* intermetallic Fe5Co2Sn (No. 139): MACE-MPA-0 (machine-learned potential) (remark: doubtful: it relaxed to a cell whose proportions differ from the given one's by over 8%) cell volume V 203.9 Å³, number of formula units Z 2
* Ga5P3Sb2 (No. 160): SevenNet-0 (machine-learned potential) cell volume V (hexagonal axes) 716.9 Å³, number of atoms in the cell 30
* lead silicide (PbSi2) (No. 10): HSE06 unit-cell volume 310.3 Å³, number of formula units Z 4
* WMoS3Te (No. 156): PET-OMat-S+D3(BJ) (machine-learned potential) conventional cell volume 114.2 Å³, number of atoms in the cell 6, volume per atom 19.04 Å³
* intermetallic Hf4Ta4MnFe7 (No. 215): OFR2 conventional cell volume (16 atoms) 230.6 Å³
* WP2 (Cmc21): BLYP volume of the conventional unit cell 190.6 Å³, number of formula units Z 4, volume per atom 15.88 Å³
* titanium aluminum nitride (TiAlN2) (No. 51): PBEsol volume of the conventional unit cell (8 atoms) 83.65 Å³, volume per atom 10.46 Å³
* samarium molybdenum carbide (Sm2Mo2C3) (No. 12): PBEsol unit cell volume (Z = 2) 215.8 Å³, volume per atom 15.41 Å³
* barium nickel carbide (BaNiC2) (No. 123): r²SCAN+rVV10 cell volume V 83.64 Å³, number of atoms in the cell 4, volume per atom 20.91 Å³
* calcium palladium silicide (CaPd2Si2) (No. 129): r2SCAN cell volume 174.4 Å³, number of formula units Z 2
* Ga2PBi (R3m): LDA conventional cell volume (hexagonal axes, Z = 3) 298.3 Å³, volume per atom 24.85 Å³
* hafnium titanium carbide (HfTi2C3) (No. 139): r2SCAN cell volume V (12 atoms) 132.1 Å³